HfTi4N in C2/c, #15, under biaxial strain of +3.6% in the (010) plane, other dimensions fixed | DFT-r2SCAN | mean NN distance: 2.252 Å | min. Hf–1NN distance: 3.014 Å | longest Hf–neighbour distance in the first coordination sphere: 3.250 Å
CaHg3 in P63/mmc, #194 | DFT-r2SCAN | unscreened plasma frequency: 5.72 eV | rms band velocity at the Fermi level: 8.59 ×10⁵ m/s | λ × ρ0: 13.6 ×10⁻¹⁶ Ω m² | minimum plasma energy ħω_p: 5.66 eV | maximum Drude plasma frequency: 5.84 eV | ρλ along the most favorable axis: 12.7 ×10⁻¹⁶ Ω m²
tin(IV) sulfide in R-3m, #166, +1.2% strain applied along the [1-100] axis | r2SCAN+D3(BJ) | energy relative to the unstrained structure: 1.218 meV per atom | applied uniaxial stress (σ > 0 for tension): 1.448 GPa
UVN2 in Pnma, #62 | DFT-r2SCAN | shortest V–N bond length: 2.05 Å | shortest U–N bond length: 2.34 Å
Mg3AsN in P4/mbm, #127 | DFT-r2SCAN | energy separation ΔE to the next valence band: 0.00 eV
disilver trioxide in Fdd2, #43, Co(Ag) | r2SCAN with HSE06 band edges (remark: further charges may be stable) | unpaired-spin count for q = +1: 3 | unpaired-spin count for q = 0: 2
CaLa6Te8 in Fm-3m, #225 | r2SCAN+rVV10 (remark: metallic, and in good metals electrons carry most of the heat) | K/G: 1.97 | longitudinal wave velocity: 3.82 km s⁻¹ | transverse speed of sound: 2.10 km s⁻¹ | Debye sound velocity vD: 2.34 km s⁻¹ | θ_Debye: 212 K | minimum lattice contribution to the thermal conductivity: 0.41 W/m·K
Ti8NbMo2 in C2/m, #12 | DFT-r2SCAN | d ln μ/d ln V of the magnetic moment μ: 6.45 | bulk modulus under hydrostatic loading: 124 GPa
MnTiV2O6 in P1, #1 | r2SCAN+U | stiffness matrix element C24: -3.9 GPa | stiffness matrix element C25: -2.5 GPa | stiffness matrix element C26: -1.1 GPa | stiffness matrix element C34: -7.2 GPa | stiffness matrix element C35: 1.8 GPa | stiffness matrix element C36: -0.6 GPa
NiVO3 in P-1, (001) surface, ending in Ni over 3 O, from the bulk band edges | DFT-HSE06 | conduction band minimum below the vacuum level: 2.69 eV
Cd4Hg2SSe5 in R3, #146, neutral V(Cd) (site 1 of 2), 24-atom simulation cell, with respect to the elemental phases | BEEF-vdW (remark: doubtful: it includes the strain energy of another functional's geometry) | defect formation enthalpy ΔHf: 2.86 eV
CaMgBi2 in P4/nmm | r2SCAN+rVV10 | Vzz(Ca): 0.10 ×10²¹ V/m² | ηQ(Ca): 0.00 | size of the Ca NMR quadrupolar coupling CQ: 0.099 MHz | highest zero-field quadrupole resonance frequency of the Ca nuclei: 0.021 MHz | Vzz(Mg): 0.10 ×10²¹ V/m² | ηQ(Mg): 0.00
P-3m1 Co2AlSi2(0001) on P63/mmc Zn(0001) | r2SCAN+rVV10 | work of separation W_sep: 1.52 J/m^2 | shortest interatomic distance across the interface: 2.46 Å | contact potential difference: 0.90 eV
Tl5AcS4 in C2/m, #12 | r2SCAN+rVV10 | conduction-band effective mass along b: 0.26 mₑ | conduction-band effective mass at 25° from the normal to the (001) plane: 0.28 mₑ | electron effective mass at 6° from [10−1]: 0.77 mₑ
CaLaRh2 in P4/mmm, #123 | DFT-r2SCAN | ε″ (interband, 3 eV): 11 | ε″ (interband, 5 eV): 7.7
P-3m1 SrMg2Sb2(0001) on P-3m1 CaMg2Sb2(0001), fit 2 | r2SCAN+rVV10 with HSE06 band edges | valence band lineup (SrMg2Sb2 measured from CaMg2Sb2): -0.0877 eV | conduction band lineup (SrMg2Sb2 measured from CaMg2Sb2): 0.0327 eV
K2UWO6 in I4/mmm | DFT-HSE06 | calculated energy gap: 1.27 eV
CaYCuSe3 in Cmcm, #63 | DFT-HSE06 | calculated energy gap: 1.83 eV
C40 TaSi2 in P6222 | DFT-r2SCAN | average atomic basin volume of tantalum from Bader analysis: 13.8 Å³ | average atomic basin volume of silicon from Bader analysis: 14.7 Å³
SbI5F6 in P-1, #2 | r2SCAN+rVV10 | formation energy relative to the convex hull: 0.0 meV per atom | cohesive energy Ec: 2.73 eV per atom | crystallographic density Dx: 4.68 g/cc | formation energy per atom including spin-orbit coupling: -1.444 eV per atom
Sb2Te2S in R-3m, Sb vacancy, in the growth that favours it most | r2SCAN+rVV10 with HSE06 band edges | E_f(q = +1, EF = E_VBM): 1.00 eV | E_f(q = 0, EF = E_VBM): 0.79 eV | E_f(q = -1, EF = E_VBM): 0.79 eV | E_f(q = -2, EF = E_VBM): 0.79 eV | E_f(q = -3, EF = E_VBM): 0.80 eV
CrCo3 in Pmmm, #47 | PBEsol+DMFT | calculated energy gap: 0.00 eV
SrLaCuSbO6 in Pc | DFT-r2SCAN | K/G: 2.18 | longitudinal wave velocity: 5.51 km s⁻¹ | transverse speed of sound: 2.94 km s⁻¹ | Debye sound velocity vD: 3.28 km s⁻¹ | θ_Debye: 417 K | minimum lattice contribution to the thermal conductivity: 1.2 W/m·K
K2LiAlH6 in R-3m, #166, Al(i), at the chemical potentials of the host's decomposition phases | r2SCAN with HSE06 band edges (remark: further charges may be stable) | E_f(q = +1, EF = E_VBM): 1.82 eV | E_f(q = 0, EF = E_VBM): 4.81 eV | E_f(q = -1, EF = E_VBM): 8.13 eV
Sr4CuFe3O12 in Im-3m, #229 | r2SCAN+U | net spin moment: 0.53 μB/atom
BaNiGe in Pnma | DFT-r2SCAN | shear modulus: 21.9 GPa | modulus of elasticity: 56.9 GPa | Poisson's ratio: 0.30 | crystallographic density Dx: 5.90 g/cc | bulk modulus under hydrostatic loading: 44.8 GPa | universal anisotropic index: 2.0
Pd4Zn3Al2 in C2/m, #12 | DFT-r2SCAN | distance between nearest zinc atoms: 2.51 Å | shortest Pd–Al bond length: 2.55 Å | shortest Pd–Zn bond length: 2.60 Å
Ge2ON2 in Cmc21, #36, Al(Ge), at the chemical potentials of the host's decomposition phases | r2SCAN with HSE06 band edges (remark: further charges may be stable) | formation energy for EF in the middle of the band gap: 1.98 eV
Ca2Ni3PdSb4 in P-4m2, #115 | DFT-r2SCAN | ρλ product along the least favorable axis: 21.5 ×10⁻¹⁶ Ω m²
LaCuGa2 in R-3m | DFT-PBEsol | B0: 81 GPa
Au4In3Sn3 in P3m1, #156, Ag(Au) (site 1 of 4), 1 in every 12 substituted | DFT-r2SCAN | a-axis length: 4.529 Å | c lattice constant: 13.32 Å | average bond length at the dopant site (8 nearest neighbors): 2.867 Å | change in average atomic volume: 0.113 %
Sc3NiZn in Cmcm, #63 | DFT-r2SCAN | d ln μ/d ln V of the magnetic moment μ: -0.35 | bulk modulus under hydrostatic loading: 81.4 GPa